Calculated properties

When Z-phase CrTaN is calculated with r2SCAN meta-GGA, the magnetic moment is 0.00 μB/formula unit. We ran r2SCAN+rVV10 on rhombohedral Au3 P5 W2 (R3̄m) and found that its magnetic moment is 0.00 μB per formula unit. When η-MgZn₂ (P6₃/mmc) is calculated with r2SCAN meta-GGA, the total magnetic moment is 0.00 μB per formula unit. We ran r2SCAN meta-GGA on tetragonal Co5 Se4 (P4mm) and found that its total magnetic moment is 0.00 μB/formula unit. We ran r2SCAN meta-GGA on orthorhombic Mg2 O4 Pt1 (Cmmm) and found that its net magnetic moment is 0.00 μB/formula unit. When LaGeI (P-3m1) is calculated with r2SCAN+rVV10, the net magnetic moment is 0.00 μB/formula unit. We ran r2SCAN meta-GGA on monoclinic Ir6 Mn2 Rh1 (C2/m) and found that its net moment is 0.00 μB/formula unit. When cubic Fe1 Te1 Zr1 (F4̄3m) is calculated with DFT (PBEsol), the total magnetic moment is 0.00 μB per formula unit. When LiCu3Sn3O8 (R-3m) is calculated with r2SCAN meta-GGA, the magnetic moment is 0.00 μB per formula unit. We ran r2SCAN meta-GGA on CuSc3O6 (Ia-3) and found that its total spin moment is 0.00 μB per formula unit. When DyCoO3 (Pnma) is calculated with r2SCAN meta-GGA (remark: 4f moments left out), the magnetic moment is 0.00 μB/formula unit. We ran DFT (PBEsol) on tetragonal Fe2 Mn2 Ni5 Pt1 (P4mm) (remark: another spin order may be lower) and found that its total magnetic moment is 16.00 μB/formula unit. We ran r2SCAN+D4 on Bi2Se (P-3m1) and found that its total magnetic moment is 0.00 μB/formula unit. When triclinic Cl8 Co2 K1 Rb1 (P1̄) is calculated with r2SCAN+U+rVV10, the magnetic moment is 0.00 μB/formula unit. When Cs6GaBi3 (P21/m) is calculated with r2SCAN+rVV10, the net magnetic moment per f.u. is 0.00 μ_B. We ran r2SCAN meta-GGA on orthorhombic Mo1 N3 Y2 (Cmcm) and found that its total spin moment is 0.00 μB per formula unit. When orthorhombic Ni1 O9 P2 V1 (Pnma) is calculated with r2SCAN+U, the total magnetic moment per formula unit is 0.00 μB. We ran r2SCAN meta-GGA on Sr3Nb6Si4O26 (Cm) and found that its total spin moment is 0.00 μB/formula unit. When rhombohedral As1 Mg3 P2 Y1 (R3̄m) is calculated with r2SCAN+rVV10, the total spin moment per formula unit is 0.00 μB. We ran HSE06 hybrid DFT on rhombohedral C2 Fe1 O6 Rb1 (R3̄m) and found that its total magnetic moment is 0.00 μB/formula unit. We ran r2SCAN+rVV10 on KIn2Ga2 (I4/mmm) and found that its magnetic moment per formula unit is 0.00 μB. We ran HSE06 hybrid DFT on hexagonal Mn1 Ni1 Si1 (P6₃/mmc) (remark: other calculations of this phase find no net moment) and found that its net magnetic moment per f.u. is 4.01 μ_B. We ran r2SCAN+rVV10 on tetragonal Ag2 Cl4 Zn1 (I4̄2m) and found that its magnetic moment per formula unit is 0.00 μB. When trigonal Ba1 Mn1 O6 Pt1 (P312) is calculated with r2SCAN meta-GGA, the net magnetic moment is 0.00 μB/formula unit. When monoclinic C₁₆H₂₄Cl₄CuN₂ (C2) is calculated with r2SCAN+D3(BJ), the magnetic moment is 1.00 μB per formula unit. We ran DFT-LDA on orthorhombic Fe3 Ga12 Ni1 (Amm2) and found that its magnetic moment per formula unit is 0.00 μB. When rhombohedral Cl8 In3 Mn1 Na3 (R3̄m) is calculated with r2SCAN+U+rVV10, the magnetic moment is 0.00 μB per formula unit. We ran r2SCAN meta-GGA on Y13Co2 (P-1) (remark: the magnetic order is undecided) and found that its net moment per formula unit is 0.00 μB. When triclinic Eu1 Nb1 O6 Pr1 Sr1 (P1̄) is calculated with r2SCAN+rVV10 (remark: 4f moments left out), the magnetic moment is 0.00 μB per formula unit. We ran PW91 on corundum-type vanadium trioxide (remark: other calculations of this phase find no net moment) and found that its net magnetic moment per f.u. is 2.25 μ_B. We ran r2SCAN meta-GGA on rhombohedral Cu1 O3 Tl1 (R3c) and found that its magnetic moment per formula unit is 0.00 μB. We ran r2SCAN meta-GGA on monoclinic Mo2 Nb1 Ti8 (C2/m) and found that its magnetic moment per formula unit is 0.00 μB.